{"compound": "CsCl-type ScIr", "method": "r2SCANh", "magnetization M [μ_B/atom]": 0.00}
{"compound": "Ba3Bi2TeO9", "space_group": "P-3c1", "method": "DFT-r2SCAN", "n(Ba 5p) per atom summed over filled states": 5.9, "centre of gravity of the occupied Ba 5p states with respect to the top of the valence band [eV]": -11.68, "n(Bi 6s) per atom summed over filled states": 1.7, "centre of gravity of the occupied Bi 6s states with respect to the top of the valence band [eV]": -8.07, "n(Bi 6p) per atom summed over filled states": 1.4, "centre of gravity of the occupied Bi 6p states with respect to the top of the valence band [eV]": -4.17}
{"compound": "film of TiAlN2 (001) [rock salt (100)] on MoSe2 (0001)", "method": "r2SCAN+rVV10 with HSE06 band edges", "remark": "this method failed a lab check: a barrier's change between two metals on one substrate", "Ec − EF at the interface [eV]": 0.38, "EF − Ev at the interface [eV]": 1.02}
{"compound": "ZnAu2(CN)8·8H2O", "space_group": "P-1, #2", "method": "r2SCAN+rVV10 shifted to the HSE06 gap", "n(0)": 1.61, "electronic dielectric constant": 2.60, "refractive index at a wavelength of 589 nm": 1.63, "double refraction at long wavelengths": 0.199, "Δn at 589 nm": 0.210, "constringence": 47}
{"compound": "K2Pt (110) covered by Ag2ZnSnS4 (001)", "method": "r2SCAN+rVV10", "interfacial work of separation [J/m²]": 0.86, "minimum interfacial distance [Å]": 2.59, "dipole potential step across the interface [eV]": 1.11}
{"compound": "Ta3Mn8Ga", "space_group": "P3m1, #156", "method": "DFT-r2SCAN", "maximum integrated spin magnetization within an atomic sphere [Bohr magnetons]": 2.69}
{"compound": "CsGa(SeO4)2", "space_group": "C2/m, #12", "method": "r2SCAN with spin–orbit coupling", "Eg (r2SCAN+SOC) [eV]": 3.79}
{"compound": "SrBi2O6", "space_group": "P-31m, #162", "method": "RPBE", "formation energy [eV atom⁻¹]": -1.23}
{"compound": "Bi2O2Te (103) covered by SmRh (110)", "method": "r2SCAN+rVV10", "minimum interfacial distance [Å]": 2.08, "dipole potential step across the interface [eV]": -0.879}
{"compound": "LaAs5", "space_group": "P21/m", "method": "DFT-HSE06", "theoretical Eg [eV]": 0.44}
{"compound": "WO3 (001) on top of triclinic HfZrO4 (001) [baddeleyite (001)]", "method": "r2SCAN+rVV10 with HSE06 band edges", "band offset VBM(WO3) − VBM(HfZrO4) [eV]": -0.752, "band offset CBM(WO3) − CBM(HfZrO4) [eV]": -4.46}
{"compound": "Y2ZnTiO6", "space_group": "R-3, #148", "method": "DFT-r2SCAN", "density ρ [g cm⁻³]": 5.554, "mean nearest-neighbor separation [Å]": 2.013, "cell parameter a [Å]": 5.514, "c-axis length [Å]": 13.18, "Y-site bond length averaged over the 3 nearest neighbours [Å]": 2.208}
{"compound": "InSbS", "space_group": "Cm, #8", "system": "temperature: 600 K", "method": "r2SCAN+rVV10", "frequency at which the normalised accumulated lattice thermal conductivity for 100 nm crystallites reaches 50% [cm^-1]": 40, "frequency at which the normalised accumulated lattice thermal conductivity for 100 nm crystallites reaches 90% [cm^-1]": 80}
{"compound": "CdZn3O4", "space_group": "Pmn21", "system": "Al on Zn's site, site 2a at 0 0.82 0.5, in the growth that favours it most", "method": "r2SCAN with HSE06 band edges", "remark": "further charges may be stable", "E_form at the VBM (q = +1) [eV]": -2.08}
{"compound": "2H-NbSe2", "method": "r2SCAN+rVV10", "absorption cross section per particle volume (C_abs/V) for a small sphere immersed in water, 400 to 700 nm [μm²/μm³]": 6.7, "absorption cross section per particle volume (C_abs/V) for a small sphere immersed in water, 700 to 1350 nm [μm²/μm³]": 2.9}
{"compound": "CaLaON", "space_group": "P4/mmm, #123", "system": "n-type carriers", "method": "r2SCAN with spin–orbit coupling", "remark": "The undoped crystal's own electrons and holes change the coefficient by 10 μV/K or more up to 10¹⁹ per cm³ at 600 K and up to 10¹⁹ at 900 K, and the second set's often at heavier doping and lower temperature too. Those values hang on the gap, and on giving electrons and holes the same relaxation time. r2SCAN usually makes a gap too narrow. HSE06 gives these bands a gap of 0.90 eV", "maximum S²σ/τ at room temperature for abs(S) ≥ 100 μV/K [×10¹⁰ W/(m K² s)]": 3.7, "maximum S²σ/τ at 600 K for abs(S) ≥ 100 μV/K [×10¹⁰ W/(m K² s)]": 18, "maximum S²σ/τ at 900 K for abs(S) ≥ 100 μV/K [×10¹⁰ W/(m K² s)]": 45}